Simulation summary

Crystal  Symmetry  Functional  Result
YMg2Si2  P-3m1  r2SCAN  conventional cell volume 113.3 Å³; number of atoms in the cell 5
TiZn$_{2}$Si  No. 12  BEEF-vdW  conventional cell volume 116.0 Å³; number of atoms in the cell 8; volume per atom 14.50 Å³
Ni$_{3}$Sb  No. 139  PET-OMat-S (machine-learned potential)  conventional cell volume 103.1 Å³; number of atoms in the cell 8
SrIn$_{2}$I$_{4}$  No. 12  HSE06  conventional cell volume (Z = 2) 653.6 Å³
RhGeO4  Cmmm  PBEsol  conventional cell volume 119.0 Å³; number of formula units Z 2
KLiO  No. 64  LDA  conventional cell volume (24 atoms) 326.9 Å³; volume per atom 13.62 Å³
Ca$_{2}$MgS$_{3}$  No. 164  SCAN+rVV10  conventional cell volume 126.2 Å³; number of atoms in the cell 6
Ca$_{3}$Ga$_{2}$P$_{4}$  No. 15  HSE06  conventional cell volume (36 atoms) 804.6 Å³
In$_{2}$O(PO$_{4}$)  No. 2  r2SCAN  conventional cell volume 200.6 Å³; number of formula units Z 2
RhCu$_{2}$Al  No. 123  BLYP  conventional cell volume 54.06 Å³; number of formula units Z 1
Ba$_{3}$P$_{3}$O$_{10}$Cl  No. 29  r2SCAN  conventional cell volume 1136 Å³; number of formula units Z 4; volume per atom 16.71 Å³
LaBiO4  C2/c  TM  conventional cell volume (24 atoms) 356.4 Å³
Sc2SbN  P4/nmm  r2SCAN  conventional cell volume (8 atoms) 149.7 Å³
CoGeSTe  No. 8  PBEsol  conventional cell volume 303.6 Å³; number of formula units Z 4; volume per atom 18.98 Å³
BaCd4Ge3  P4/mmm  r2SCAN  conventional cell volume 195.6 Å³; number of formula units Z 1; volume per atom 24.45 Å³
Pb2Hg2Se3Te  Pm  MACE-MPA-0 (machine-learned potential)  conventional cell volume 267.1 Å³; number of atoms in the cell 8
BaW$_{32}$Al$_{4}$Ge$_{4}$B$_{32}$  No. 65  r2SCAN  conventional cell volume (146 atoms) 1678 Å³
MgPbS$_{2}$  No. 59  MACE-MPA-0 (machine-learned potential)  conventional cell volume 180.5 Å³; number of atoms in the cell 8
Al$_{2}$Ga$_{4}$P$_{3}$As$_{3}$  No. 1  r2SCAN  conventional cell volume 258.6 Å³; number of formula units Z 1
Sc$_{2}$Ir$_{5}$Sb  No. 55  r2SCAN  conventional cell volume 252.2 Å³; number of formula units Z 2
Cu3Mg2SbO6  P63/mcm  r2SCAN+U  conventional cell volume (24 atoms) 285.4 Å³
Ir$_{4}$MgZnAl$_{2}$  No. 139  MACE-MPA-0 (machine-learned potential)  conventional cell volume 224.0 Å³; number of formula units Z 2
ZrO$_{2}$  No. 137  PET-OMAD-S (machine-learned potential)  conventional cell volume (Z = 2) 66.49 Å³
Fe$_{3}$InSnS$_{2}$  No. 166  r2SCAN  conventional cell volume (hexagonal axes) 355.7 Å³; number of formula units Z 3